Computed values

When monoclinic SbBSeS3 in P2_1/c is calculated with r²SCAN, the cell volume is 614.2 Å³ and the number of atoms in the cell is 24.
We ran vdW-DF3-opt2 on rhombohedral SnSb2Te4 in R-3m and found that its cell volume (hexagonal axes) is 678.3 Å³, its number of formula units Z is 3 and its volume per atom is 32.30 Å³.
We ran r²SCAN+rVV10 on triclinic V3SbO10 in P1 and found that its cell volume (14 atoms) is 146.4 Å³.
When tetragonal Ir2ThSi2 in I4/mmm is calculated with r²SCAN, the cell volume is 171.4 Å³ and the number of atoms in the cell is 10.